First-principles data

Calculations on FeF4 in No. 43 (transition: Néel) with r2SCAN+U fit to orders yield a mean-field Néel temperature T_N from energy mapping of 40 K, a Curie-Weiss temperature from energy mapping of -42 K, a magnon bandwidth from energy mapping of 6 meV and a magnon velocity from energy mapping of 1.9 km s⁻¹.